Calculated properties

Calculations on InAu2Sc2 [P4/mbm, tetragonal] with DFT-r2SCAN yield an average QTAIM atomic volume of Sc of 11.2 Å3, an average QTAIM atomic volume of Au of 26.9 Å3 and an average QTAIM atomic volume of In of 25.1 Å3.
With DFT-r2SCAN, we obtain for ZnCaBaS3 [Cmcm, orthorhombic] a shortest Zn–S bond length of 2.30 angstrom, a shortest Ca–S bond length of 2.80 angstrom and a shortest Ba–S bond length of 3.21 angstrom.
With r2SCAN+rVV10, we obtain for SnAgAsTe3 [P21/m, monoclinic] a formation enthalpy of -0.07 eV/atom.
Calculations on VPd9In2 [P4/mmm] with DFT-r2SCAN yield an average partial charge on vanadium by Bader partitioning of 1.31 e, an average partial charge on palladium by Bader partitioning of -0.33 e and an average partial charge on indium by Bader partitioning of 0.83 e.
With DFT-r2SCAN, we obtain for Hf3NbV8 [R3m] a Fermi-level density of states of 1.60 per eV per atom.
With DFT-PBEsol, we obtain for NaTaO3 [Pm-3m] (on the lattice of NaUO3) a mean nearest-neighbour distance of 2.303 angstrom and an average distance from the Ta site to its 6 nearest neighbors of 2.127 angstrom.
Calculations on SiO2(10-10) [P3221] on LaAlO3(0001) [R-3c] with r2SCAN+rVV10 yield a minimum distance across the interface d_min of 1.64 angstrom.
With optB86b-vdW, we obtain for PbS5 [P21/m, monoclinic] a density of 4.10 g/cm³ and an energy relative to the most stable decomposition products of 56 meV atom⁻¹.
Calculations on VPd3 [Pm-3m] (+0.8% biaxial strain in the (111) plane) with DFT-r2SCAN (remark: not the ground state) yield a DOS within ~0.2 eV of E_F of 0.876 states/eV per atom, a Fermi velocity averaged over the Fermi surface of 2.935 10⁵ m/s, a spin polarization P close to the Fermi level of 58.55 %, a maximum site-projected spin moment of 1.740 μB, a total energy per atom referenced to zero strain of 2.264 meV atom⁻¹ and an average in-plane stress (σ_xx + σ_yy)/2 (tensile > 0) of 2.796 GPa.
Calculations on Ni4La3Si4 [Immm, orthorhombic] with DFT-r2SCAN yield an atomic volume of 18.5 A^3/atom.
Calculations on Al7AgLa2 [P-4m2, tetragonal] with DFT-r2SCAN (remark: metallic, and in good metals electrons carry most of the heat) yield an electronic thermal conductivity LσT at 300 K (Wiedemann–Franz) of 14 W m⁻¹ K⁻¹, a bulk/shear modulus ratio of 1.77, a P-wave velocity V_P of 5.42 km s⁻¹, a transverse acoustic velocity of 3.07 km s⁻¹, a Debye-averaged speed of sound of 3.42 km s⁻¹, a θ_D of 368 K and a minimum lattice thermal conductivity of 0.84 W m⁻¹ K⁻¹.
Calculations on Sc8OS3 [R-3m, rhombohedral] with DFT-HSE06 yield a theoretical VBM–CBM gap of 0.00 eV.